{"compound": "Y0.375Sc0.625VO4", "space_group": "No. 141", "system": "randomly mixed alloy", "method": "DFT (r2SCAN)", "ΔH_mix [meV per atom]": 9.2, "enthalpic interaction parameter [eV per shared site]": 0.235, "density [g cm⁻³]": 3.96, "relative volume of mixing ΔV_mix/V_Vegard [%]": 0.1}
{"compound": "Fe0.75Ru0.25Al6", "space_group": "No. 63", "system": "randomly mixed alloy", "method": "DFT (r2SCAN)", "ΔH_mix [meV per atom]": 1.4, "enthalpic interaction parameter [eV per shared site]": 0.051, "density [g cm⁻³]": 3.65, "relative volume of mixing ΔV_mix/V_Vegard [%]": 0.1}
{"compound": "Fe2Mn0.5V0.5Al", "space_group": "I4mm", "system": "random alloy", "method": "DFT (r2SCAN)", "ΔH_mix [meV per atom]": 31.7, "enthalpic interaction parameter [eV per shared site]": 0.508, "total spin moment per atom [μB per atom]": 0.00, "density [g cm⁻³]": 6.51, "relative volume of mixing ΔV_mix/V_Vegard [%]": 0.6}
{"compound": "Fe0.5Ti0.5Pt3", "space_group": "Pm-3m", "system": "random alloy", "method": "DFT (r2SCAN)", "ΔH_mix [meV per atom]": -19.6, "enthalpic interaction parameter [eV per shared site]": -0.314, "total spin moment per atom [μB per atom]": 0.00, "density [g cm⁻³]": 17.81, "relative volume of mixing ΔV_mix/V_Vegard [%]": -0.1}
{"compound": "Ge0.367Hg0.633Te", "space_group": "No. 216", "system": "randomly mixed alloy", "method": "r²SCAN+rVV10", "remark": "The cell didn't keep the structure that is given, since its atoms moved up to 1.7 Å from their sites and it was strained by 25%, so its values are those of a distorted form", "ΔH_mix [meV per atom]": -54.8, "enthalpic interaction parameter [eV per shared site]": -0.472, "density [g cm⁻³]": 7.35, "relative volume of mixing ΔV_mix/V_Vegard [%]": -4.0}
{"compound": "Al0.867Sc0.133N", "space_group": "P63mc", "system": "random alloy", "method": "DFT (r2SCAN)", "ΔH_mix [meV per atom]": 58.5, "enthalpic interaction parameter [eV per shared site]": 1.012, "density [g cm⁻³]": 3.31, "relative volume of mixing ΔV_mix/V_Vegard [%]": 0.6}
{"compound": "W0.5V0.5B", "space_group": "No. 63", "system": "randomly mixed alloy", "method": "DFT (r2SCAN)", "ΔH_mix [meV per atom]": -43.3, "enthalpic interaction parameter [eV per shared site]": -0.346, "density [g cm⁻³]": 10.98, "relative volume of mixing ΔV_mix/V_Vegard [%]": 0.5}
{"compound": "Cu1.5Au0.5O", "space_group": "Pn-3m", "system": "random alloy", "method": "DFT (r2SCAN)", "ΔH_mix [meV per atom]": -6.6, "enthalpic interaction parameter [eV per shared site]": -0.053, "density [g cm⁻³]": 8.35, "relative volume of mixing ΔV_mix/V_Vegard [%]": 0.2}
{"compound": "Ni1.5Fe0.5MnAl", "space_group": "No. 139", "system": "randomly mixed alloy", "method": "DFT (r2SCAN)", "ΔH_mix [meV per atom]": 2.3, "enthalpic interaction parameter [eV per shared site]": 0.025, "total spin moment per atom [μB per atom]": 1.33, "density [g cm⁻³]": 6.84, "relative volume of mixing ΔV_mix/V_Vegard [%]": -1.8}
{"compound": "FeSi0.5Al0.5", "space_group": "No. 221", "system": "randomly mixed alloy", "method": "DFT (r2SCAN)", "ΔH_mix [meV per atom]": -16.3, "enthalpic interaction parameter [eV per shared site]": -0.130, "density [g cm⁻³]": 6.39, "relative volume of mixing ΔV_mix/V_Vegard [%]": -4.6}
{"compound": "Ba0.886Sr0.114O2", "space_group": "No. 139", "system": "randomly mixed alloy", "method": "DFT (r2SCAN)", "ΔH_mix [meV per atom]": 4.8, "enthalpic interaction parameter [eV per shared site]": 0.141, "density [g cm⁻³]": 5.55, "relative volume of mixing ΔV_mix/V_Vegard [%]": 0.4}
{"compound": "Co0.75Ru0.25", "space_group": "No. 194", "system": "randomly mixed alloy", "method": "DFT (r2SCAN)", "ΔH_mix [meV per atom]": 127.5, "enthalpic interaction parameter [eV per shared site]": 0.680, "total spin moment per atom [μB per atom]": 1.42, "density [g cm⁻³]": 9.99, "relative volume of mixing ΔV_mix/V_Vegard [%]": 2.2}
{"compound": "Ba3V1.5P0.5O8", "space_group": "No. 166", "system": "randomly mixed alloy", "method": "DFT (r2SCAN)", "ΔH_mix [meV per atom]": 1.1, "enthalpic interaction parameter [eV per shared site]": 0.039, "density [g cm⁻³]": 5.17, "relative volume of mixing ΔV_mix/V_Vegard [%]": 0.0}
{"compound": "PdSe0.5S0.5", "space_group": "P42/m", "system": "random alloy", "method": "DFT (r2SCAN)", "ΔH_mix [meV per atom]": 11.0, "enthalpic interaction parameter [eV per shared site]": 0.088, "density [g cm⁻³]": 7.19, "relative volume of mixing ΔV_mix/V_Vegard [%]": 0.0}
{"compound": "Pb0.095Ba0.905TiO3", "space_group": "No. 99", "system": "randomly mixed alloy", "method": "DFT (r2SCAN)", "remark": "The cell didn't keep the structure that is given, since the atoms of one kind of site moved 0.10 Å together, so its values are those of a distorted form", "ΔH_mix [meV per atom]": 0.3, "enthalpic interaction parameter [eV per shared site]": 0.015, "density [g cm⁻³]": 6.14, "relative volume of mixing ΔV_mix/V_Vegard [%]": -0.2}
{"compound": "Zn0.25Co0.75PtF6", "space_group": "No. 148", "system": "randomly mixed alloy", "method": "r²SCAN+U", "ΔH_mix [meV per atom]": 0.1, "enthalpic interaction parameter [eV per shared site]": 0.003, "total spin moment per atom [μB per atom]": 0.28, "density [g cm⁻³]": 6.22, "relative volume of mixing ΔV_mix/V_Vegard [%]": 0.0}